| Formula | Symmetry | Functional | Remark | Result |
|---|---|---|---|---|
| Pt2TlBi | P-6m2 | DFT (r2SCAN) | - | magnetic moment per formula unit 0.00 μB |
| VTeSe | P3m1 | DFT (LDA) | - | magnetic moment per formula unit 0.2 μB |
| SbTeCl | P3m1 | DFT (r2SCAN) | - | total magnetic moment per formula unit 0.00 μB |
| Li2PtGe | F-43m | DFT (r2SCAN) | - | total magnetization per formula unit 0.00 μB |
| K4FeBi2 | C222_1 | DFT (PBE) | another spin order may be lower | magnetic moment per formula unit 3.25 μB |
| TiV4CrGa2 | R3m | DFT (r2SCAN) | - | total magnetic moment per formula unit 0.00 μB |
| CuSCN | P6_3mc | DFT (PBE) | - | magnetic moment 0.00 μB/formula unit |
| Cs2Cu7Se6 | R32 | DFT (r2SCAN) | - | net moment per formula unit 0.00 μB |
| AlB3C3 | P6322 | DFT (r2SCAN) | - | total magnetic moment 0.00 μB per formula unit |
| Zn2SiO3Se | Pbcm | r²SCAN+rVV10 | - | total magnetic moment 0.00 μB/formula unit |
| Cu2ZnNiO5 | P2/m | r²SCAN+U | the magnetic order is undecided | magnetic moment 0.00 μB per formula unit |
| Sc3NbN4 | P-3m1 | DFT (r2SCAN) | - | net magnetic moment 0.00 μB per formula unit |
| W3Al8 | C2/m | DFT (r2SCAN) | - | net magnetic moment 0.00 μB per formula unit |
| TlEuSe2 | R-3m | r²SCAN+rVV10 | - | magnetic moment 0.00 μB per formula unit |
| Er2CS | R-3m | r²SCAN+rVV10 | 4f moments left out | net magnetic moment 0.00 μB/formula unit |
| Mn2TcF6 | P-31m | r²SCAN+U | - | total spin moment per formula unit 5.00 μB |
| ScZr11N16 | Pm | DFT (r2SCAN) | - | total spin moment per formula unit 0.00 μB |
| SrMn3O4 | I-42m | r²SCAN+U | the magnetic order is undecided | total spin moment per formula unit 0.00 μB |
| HfTa2B2C2 | P6_3/mmc | DFT (r2SCAN) | - | total spin moment 0.00 μB per formula unit |
| Cs4CrSe4 | I-42m | hybrid DFT (HSE06) | another spin order may be lower | total magnetic moment 2.00 μB per formula unit |
| In4NbMoS4 | Pm | rev-vdW-DF2 | - | magnetic moment per formula unit 0.00 μB |
| AuCd | P31m | DFT (r2SCAN) | - | net moment per formula unit 0.00 μB |
| CaYGa2 | Pmmn | DFT (PBE) | - | total magnetic moment per formula unit 0.00 μB |
| L12 Ni3Fe | Pm-3m | WC | - | total spin moment per formula unit 4.87 μB |